Task: estimate the r2SCAN+rVV10 result for C16H14CdO7 in P-1.
Answer: EFG tensor eigenvalue Vzz for Cd 10.9 ×10²¹ V/m² and EFG asymmetry parameter η at the Cd site 0.71

Task: estimate the r²SCAN result for ordered GaAs0.5Sb0.5 in Cm (-1.5% strain applied along the [100] axis).
Answer: maximum first-shell bond length around antimony 2.647 angstrom and average Poisson strain 0.291 %

Q: What does r²SCAN give for Nb3Rh2Ti in P4mm?
A: The density is 8.998 g cm⁻³, the average nearest-neighbor distance is 2.723 angstrom, the unit cell dimension a is 2.906 angstrom, the unit cell dimension c is 11.64 angstrom and the mean distance between the Nb site and its first-shell neighbors is 2.988 angstrom.

Q: What does r2SCAN with HSE06 band edges give for Ti3Ir on Si(001) (remark: this method failed its lab check)?
A: The n-type barrier height is 0.33 eV and the p-type barrier height is 0.79 eV.

Q: What does r2SCAN+rVV10 with HSE06 band edges give for the tetragonal BaWO4(101)/cubic LaAlO3(110) heterojunction, lattice match 4?
A: The valence band step from LaAlO3 to BaWO4 is -1.91 eV and the conduction band step from LaAlO3 to BaWO4 is -0.561 eV.

Q: What does r²SCAN give for Y6PdAu5 in Cmmm?
A: The density of states at the Fermi level is 0.53 per eV per atom.

Task: estimate the r2SCAN+rVV10 with HSE06 band edges result for a Se antisite on the Cd site in ordered Cd0.25Zn0.75Se in P-4m2 (growth conditions most conducive to defect formation).
Answer: formation energy E_f of the defect with charge +2 for a Fermi level at the top of the valence band 0.89 eV, formation energy E_f of the defect with charge +1 for a Fermi level at the top of the valence band 0.92 eV, formation energy E_f of the defect with charge 0 for a Fermi level at the top of the valence band 1.40 eV, formation energy E_f of the defect with charge -1 for a Fermi level at the top of the valence band 3.02 eV and formation energy E_f of the defect with charge -2 for a Fermi level at the top of the valence band 4.72 eV

Task: estimate the r2SCAN and PBEsol+U result for Sr2MnZrS5 in Cmc21.
Answer: maximum longitudinal piezoelectric modulus e 0.95 C m⁻², largest longitudinal piezoelectric charge coefficient 21.7 pC/N, largest shear component of the piezoelectric strain tensor 18.4 pC/N, magnitude of dh 16.9 pC/N, maximum longitudinal piezoelectric voltage coefficient g33* 118 mV m/N and maximum thickness-mode electromechanical coupling coefficient k_t² 9.8 %